Q: What does PET-OMat-S (machine-learned potential) give for Y$_{4}$C$_{2}$SbAs in P-6m2, hexagonal?
A: The lowest optical phonon at the zone centre (negative if imaginary) is 54.38 cm⁻¹.

Q: What does DFT-PBEsol give for Hf$_{2}$Ta$_{3}$N$_{4}$ in P-3m1, trigonal?
A: The lowest optical phonon at the zone centre (negative if imaginary) is 55.78 cm⁻¹.

Q: What does SevenNet-0 (machine-learned potential) give for Hf3TiN3 in R3m?
A: The lowest optical phonon at the zone centre (negative if imaginary) is 59.06 cm⁻¹.

Q: What does MACE-MPA-0 (machine-learned potential) give for MoAl4 in I4/m?
A: The lowest optical phonon at the zone centre (negative if imaginary) is 181.8 cm⁻¹.

Task: estimate the SevenNet-0 (machine-learned potential) result for SrNi2Si2 in I4/mmm.
Answer: lowest optical phonon at the zone centre (negative if imaginary) 92.41 cm⁻¹

Q: What does SevenNet-0 (machine-learned potential) give for Hf$_{4}$NiCu in P4/mmm, tetragonal?
A: The lowest optical phonon at the zone centre (negative if imaginary) is 45.77 cm⁻¹.

Q: What does DFT-HSE06 give for Cu$_{2}$Ga$_{2}$Se$_{3}$S in C2, monoclinic (under 4 GPa pressure)?
A: The lowest optical phonon at the zone centre (negative if imaginary) is 61.37 cm⁻¹.

Task: estimate the DFT-PBEsol result for ZrRuOsAl in F-43m.
Answer: lowest optical phonon at the zone centre (negative if imaginary) 156.4 cm⁻¹

Q: What does CHGNet 0.3.0 (machine-learned potential) give for Zr$_{3}$MnO in Pm-3m, cubic (-3% uniaxial deformation along [110], cell otherwise fixed)?
A: The lowest optical phonon at the zone centre (negative if imaginary) is 71.97 cm⁻¹.

Q: What does DFT-HSE06 give for CuNiGe$_{3}$O$_{8}$ in Cm, monoclinic (under biaxial strain of -0.75% in the (100) plane)?
A: The lowest optical phonon at the zone centre (negative if imaginary) is 158.6 cm⁻¹.

Q: What does DFT-HSE06 give for TiSi$_{2}$Se$_{6}$ in P-31m, trigonal?
A: The lowest optical phonon at the zone centre (negative if imaginary) is 83.13 cm⁻¹.

Q: What does MACE-MPA-0 (machine-learned potential) give for Pd$_{8}$AuSn$_{2}$ in Immm, orthorhombic?
A: The lowest optical phonon at the zone centre (negative if imaginary) is 55.32 cm⁻¹.

Q: What does DFT-r2SCAN give for CsMg$_{4}$PAs$_{2}$ in P4/mmm, tetragonal (under biaxial strain of -2% in the (100) plane)?
A: The lowest optical phonon at the zone centre (negative if imaginary) is 48.57 cm⁻¹, the mean electronic relative permittivity is 6.342 and the long-wavelength refractive index (mean over directions) is 2.518.

Q: What does PET-OMat-S (machine-learned potential) give for Na$_{2}$InGaSe$_{4}$ in I-4, tetragonal?
A: The lowest optical phonon at the zone centre (negative if imaginary) is 49.57 cm⁻¹.

Q: What does DFT-r2SCAN give for TlCdRhI$_{6}$ in P312, trigonal?
A: The lowest optical phonon at the zone centre (negative if imaginary) is 16.43 cm⁻¹.

Q: What does DFT-HSE06 give for HfNi$_{5}$ in F-43m, cubic?
A: The lowest optical phonon at the zone centre (negative if imaginary) is 122.6 cm⁻¹.